Al₆C₃N₂ in R-3m, mobile electrons by r2SCAN + SOC (remark: The undoped crystal's own electrons and holes change the coefficient by 10 μV/K or more up to 10²⁰ per cm³ at 300 K, up to 10²⁰ at 600 K and up to 10²⁰ at 900 K, and the second set's often at heavier doping and lower temperature too. Those values hang on the gap, and on giving electrons and holes the same relaxation time. r2SCAN can close a real gap. HSE06 gives these bands a gap of 0.40 eV) => 900 K Seebeck coefficient when doped to 1e+18 carriers per cubic centimeter -75 μV K⁻¹, 900 K Seebeck coefficient when doped to 1e+19 carriers per cubic centimeter -76 μV K⁻¹, 900 K Seebeck coefficient when doped to 1e+20 carriers per cubic centimeter -85 μV K⁻¹, 900 K Seebeck coefficient when doped to 1e+21 carriers per cubic centimeter -61 μV K⁻¹
LuBi₂O₄I in P4/mmm, mobile electrons by HSE06 + SOC => 900 K Seebeck coefficient when doped to 1e+18 carriers per cubic centimeter -474 μV K⁻¹, 900 K Seebeck coefficient when doped to 1e+19 carriers per cubic centimeter -280 μV K⁻¹, 900 K Seebeck coefficient when doped to 1e+20 carriers per cubic centimeter -111 μV K⁻¹
AlH3 in R-3c, electrons by HSE06 + SOC => 900 K Seebeck coefficient when doped to 1e+18 carriers per cubic centimeter -497 μV K⁻¹, 900 K Seebeck coefficient when doped to 1e+19 carriers per cubic centimeter -302 μV K⁻¹, 900 K Seebeck coefficient when doped to 1e+20 carriers per cubic centimeter -128 μV K⁻¹
Ba₇In₂Se₆F₈ in C2/m, mobile electrons by HSE06 + SOC => 900 K Seebeck coefficient when doped to 1e+18 carriers per cubic centimeter -559 μV K⁻¹, 900 K Seebeck coefficient when doped to 1e+19 carriers per cubic centimeter -362 μV K⁻¹, 900 K Seebeck coefficient when doped to 1e+20 carriers per cubic centimeter -170 μV K⁻¹
selenium disulphide (SeS₂) in C2, holes by HSE06 + SOC => 900 K Seebeck coefficient when doped to 1e+18 carriers per cubic centimeter 688 μV K⁻¹, 900 K Seebeck coefficient when doped to 1e+19 carriers per cubic centimeter 490 μV K⁻¹, 900 K Seebeck coefficient when doped to 1e+20 carriers per cubic centimeter 296 μV K⁻¹, 900 K Seebeck coefficient when doped to 1e+21 carriers per cubic centimeter 128 μV K⁻¹
LiBeSb in P6₃mc, holes by HSE06 + SOC => 900 K Seebeck coefficient when doped to 1e+18 carriers per cubic centimeter 533 μV K⁻¹, 900 K Seebeck coefficient when doped to 1e+19 carriers per cubic centimeter 345 μV K⁻¹, 900 K Seebeck coefficient when doped to 1e+20 carriers per cubic centimeter 168 μV K⁻¹
Bi₄V₂O₁₁ in Cm, mobile electrons by r2SCAN + SOC => 900 K Seebeck coefficient when doped to 1e+18 carriers per cubic centimeter -720 μV K⁻¹, 900 K Seebeck coefficient when doped to 1e+19 carriers per cubic centimeter -522 μV K⁻¹, 900 K Seebeck coefficient when doped to 1e+20 carriers per cubic centimeter -329 μV K⁻¹, 900 K Seebeck coefficient when doped to 1e+21 carriers per cubic centimeter -164 μV K⁻¹
HfAuIn in F-43m, holes by HSE06 + SOC => 900 K Seebeck coefficient when doped to 1e+18 carriers per cubic centimeter -169 μV K⁻¹, 900 K Seebeck coefficient when doped to 1e+19 carriers per cubic centimeter 35 μV K⁻¹, 900 K Seebeck coefficient when doped to 1e+20 carriers per cubic centimeter 295 μV K⁻¹, 900 K Seebeck coefficient when doped to 1e+21 carriers per cubic centimeter 132 μV K⁻¹